Computed values

Formula; Symmetry; Functional; Result
MnZr4Te8; C2/m; r²SCAN+rVV10; magnetic moment 0.00 μB/atom
Ac2AuP2O; C2/m; DFT-HSE06; computed band gap 0.36 eV